First-principles data

We ran GGA-PBEsol on CoB in Pnma, #62 and found that its unit cell volume is 60.14 Å³ and its number of formula units Z is 4.
We ran r²SCAN0 on CsSrF3 in Pm-3m and found that its unit cell volume (Z = 1) is 106.9 Å³.
We ran r²SCAN on MnCu8 in I4/mmm and found that its unit cell volume is 213.1 Å³ and its number of atoms in the cell is 18.
We ran r²SCAN on Hf<sub>3</sub>RuIn<sub>2</sub> in P4/mmm, #123 and found that its unit-cell volume (Z = 1) is 120.7 Å³.
We ran r²SCAN on Tl<sub>2</sub>SnSeTe in P2<sub>1</sub>/m, #11 and found that its cell volume V (10 atoms) is 346.8 Å³.
We ran SevenNet-l3i5 (machine-learned potential) on ordered Mg<sub>0.5</sub>Cd<sub>0.5</sub>Te in I-42d, #122 and found that its unit cell volume (16 atoms) is 566.6 Å³.
When CuAl<sub>8</sub> in I4/mmm, #139 is calculated with PET-OMAD-S (machine-learned potential), the unit cell volume (18 atoms) is 278.8 Å³.
When ZnSe in P6<sub>3</sub>/mmc, #194 is calculated with GGA-PBEsol, the unit cell volume is 74.15 Å³, the number of formula units Z is 2 and the volume per atom is 18.54 Å³.
We ran GGA-PBEsol on BaLaFeNbO<sub>6</sub> in I-4, #82 and found that its volume of the conventional unit cell (Z = 2) is 256.6 Å³ and its volume per atom is 12.83 Å³.
When ordered Hf<sub>0.75</sub>Zr<sub>0.25</sub>S<sub>1.25</sub>Te<sub>0.75</sub> in P3m1, #156 is calculated with optB88-vdW, the cell volume (12 atoms) is 308.0 Å³.
When CaBiO<sub>2</sub>Br in P2<sub>1</sub>/m, #11 is calculated with r²SCAN, the cell volume is 210.8 Å³ and the number of atoms in the cell is 10.
When famatinite-type Cu<sub>3</sub>AsSe<sub>4</sub> is calculated with r²SCAN, the conventional cell volume is 342.6 Å³ and the number of atoms in the cell is 16.